Calculated properties

According to DFT (r2SCAN), orthorhombic Pd6In5Ga (space group No. 65) has a shear modulus of 33.1 GPa, a Young's modulus of 91.6 GPa, a Poisson ratio of 0.38, a density of 10.4 g/cm³, a hydrostatic bulk modulus of 130 GPa and a universal anisotropy index of 1.2.
According to r2SCAN+rVV10, the point defect Mn_V in trigonal NbVP (space group No. 157) (1 out of 9) has a substitution energy of 0.65 eV.
According to DFT (r2SCAN), orthorhombic YOS (space group No. 64) (T = 300 K) has a lattice thermal conductivity of 6.5 W/(m K), an isotopically pure lattice thermal conductivity of 6.6 W/(m K), a lattice thermal conductivity in 100 nm grains of 5.2 W/(m K), a lattice thermal diffusivity of 3.1 mm²/s, an isochoric heat capacity of 2.11 MJ/(m³ K) and a heat capacity weighted anharmonic linewidth percent of frequency of 1.9.
At the r2SCAN+rVV10 with HSE06 band edges level, the Sr(0001)/SrCuAs(11-20) contact (remark: this method failed a lab check: a barrier's change between two metals on one substrate) shows an electron barrier of 0.508 eV and a hole barrier of 0.0168 eV.
At the r2SCAN + spin-orbit coupling level, Cu2HgSnS4 (space group I-42m) (remark: The undoped crystal's own electrons and holes change the coefficient by 10 μV/K or more up to 10¹⁹ per cm³ at 300 K, up to 10²⁰ at 600 K and up to 10²⁰ at 900 K, and the second set's often at heavier doping and lower temperature too. Those values, of which some even have their sign reversed, hang on the gap, and on giving electrons and holes the same relaxation time. r2SCAN usually makes a gap too narrow. HSE06 gives these bands a gap of 0.70 eV) shows a undoped conductivity over relaxation time (300 K) of 0.58 ×10¹⁸ per Ω m s, a undoped conductivity over relaxation time (600 K) of 1.8 ×10¹⁸ per Ω m s and a undoped conductivity over relaxation time (900 K) of 3.5 ×10¹⁸ per Ω m s.
According to hybrid DFT (HSE06), La2CoSnO6 (space group P21/c) has a theoretical band gap of 4.31 eV.
At the DFT (r2SCAN) level, monoclinic InTi6O4N4 (space group No. 11) shows an energy of formation of -2.28 eV/atom.
According to r2SCAN with HSE06 band edges, the point defect Al_Hf in monoclinic Ba2Hf3O8 (space group No. 12) (Wyck. 4h, x/a = 0, y/b = 0.26, z/c = 0.5) has a unpaired electrons (charge +2) of 1, a unpaired electrons (charge +1) of 0.00, a unpaired electrons (charge 0) of 1 and a unpaired electrons (charge -1) of 0.00.
According to HSE06, as a correction to r2SCAN+rVV10, the (0001) face of rhombohedral GeAs2Se4 (space group No. 166) has a surface ionisation energy by HSE06 of 4.99 eV and a surface electron affinity by HSE06 at the most stable face of 4.27 eV.
At the r2SCAN+rVV10 level, BaRu2Sb2 (space group I4/mmm) shows a states at Fermi level with spin-orbit coupling of 0.33 per eV per atom.
At the DFT (r2SCAN) level, CsMn6Ge2 (space group P4/mmm) (remark: the magnetic order is undecided) shows a net moment of 0.00 μB/atom.
At the r2SCAN+U level, orthorhombic FePO4 (space group No. 33) shows a vibrational free energy (50 K) of 90 meV/atom, a vibrational free energy (100 K) of 87 meV/atom, a vibrational free energy (200 K) of 77 meV/atom, a vibrational free energy (298 K) of 61 meV/atom, a vibrational free energy (600 K) of -21 meV/atom and a vibrational free energy (1000 K) of -180 meV/atom.